First-principles data

With DFT-r2SCAN, we obtain for Sc4Bi2SeS (space group I-4m2) a volume of the conventional unit cell (16 atoms) of 372.8 Å³.

Calculations on trigonal Pd2B (space group P-3m1, No. 164) with DFT-PBEsol yield a volume of the conventional unit cell of 37.41 Å³ and a number of atoms in the cell of 3.

Calculations on beta-Cu2V2O7 with r2SCAN+U+rVV10 yield a volume of the conventional unit cell of 578.6 Å³ and a number of formula units Z of 4.

With DFT-r2SCAN, we obtain for TaHfRu6 (space group P4/mmm) a volume of the conventional unit cell of 118.5 Å³ and a number of formula units Z of 1.

With r2SCAN+rVV10, we obtain for Rb2CdO2 (space group Pbcn) a volume of the conventional unit cell of 414.4 Å³ and a number of atoms in the cell of 20.

Calculations on Y2ScPt3Si4 (space group P-4m2) with DFT-r2SCAN yield a volume of the conventional unit cell (10 atoms) of 180.3 Å³.

Calculations on trigonal Si3C (space group P3m1, No. 156) with GAM yield a volume of the conventional unit cell (4 atoms) of 58.07 Å³ and a volume per atom of 14.52 Å³.

With DFT-PBEsol, we obtain for orthorhombic Al2Ga2NAs3 (space group Pmm2, No. 25) a volume of the conventional unit cell of 152.7 Å³ and a number of atoms in the cell of 8.

Calculations on monoclinic Sc4GaN5 (space group C2/m, No. 12) with DFT (LDA) yield a volume of the conventional unit cell of 212.2 Å³ and a number of formula units Z of 2.

With PET-MAD-S 1.6 (machine-learned potential), we obtain for Li8PtO6 (space group R-3) a volume of the conventional unit cell (hexagonal axes, Z = 3) of 375.9 Å³ and a volume per atom of 8.354 Å³.

Calculations on tetragonal Au2CuPS4 (space group I-4, No. 82) with SCAN+rVV10 yield a volume of the conventional unit cell (Z = 2) of 303.7 Å³.

Calculations on A15 Cr3Ge with DFT-PBE yield a volume of the conventional unit cell (8 atoms) of 96.18 Å³.

With rVV10, we obtain for rhombohedral Bi2SSe2 (space group R3m, No. 160) a volume of the conventional unit cell (hexagonal axes, 15 atoms) of 433.1 Å³.

With DFT-r2SCAN, we obtain for CoPdSn2 (space group P-3m1) a volume of the conventional unit cell (Z = 1) of 73.52 Å³.

Calculations on tetragonal In2SbBi (space group P-4m2, No. 115) with rev-vdW-DF2 yield a volume of the conventional unit cell (4 atoms) of 154.1 Å³.

With DFT-PBE, we obtain for orthorhombic KBiTi2O6 (space group Amm2, No. 38) a volume of the conventional unit cell of 255.7 Å³, a number of formula units Z of 2 and a volume per atom of 12.79 Å³.

Calculations on cubic Na3TeF (space group Pm-3m, No. 221) with CHGNet 0.3.0 (machine-learned potential) yield a volume of the conventional unit cell of 102.5 Å³ and a number of atoms in the cell of 5.

With DFT-PBE, we obtain for cubic V6AlP (space group F4_132, No. 210) a volume of the conventional unit cell (Z = 8) of 840.3 Å³ and a volume per atom of 13.13 Å³.

With MACE-MPA-0 (machine-learned potential), we obtain for tetragonal Hg2Zn2SeTe3 (space group P-4m2, No. 115) a volume of the conventional unit cell of 252.4 Å³ and a number of formula units Z of 1.

Calculations on tetragonal Sc2ZnIn (space group P4/mmm, No. 123) with HSE12s yield a volume of the conventional unit cell (4 atoms) of 82.75 Å³.

Calculations on HgSe (space group P3221) with DFT-PBEsol yield a volume of the conventional unit cell (6 atoms) of 152.5 Å³.

With EAM (force field), we obtain for trigonal CoNiPd (space group P3m1, No. 156) a volume of the conventional unit cell (3 atoms) of 37.65 Å³.

Calculations on monoclinic Pb2SnSTeSe (space group Cm, No. 8) with DFT-PBEsol yield a volume of the conventional unit cell of 682.3 Å³, a number of atoms in the cell of 24 and a volume per atom of 28.43 Å³.

With DFT-r2SCAN, we obtain for trigonal HfTiSn2C4 (space group P3m1, No. 156) a volume of the conventional unit cell of 122.7 Å³, a number of formula units Z of 1 and a volume per atom of 15.34 Å³.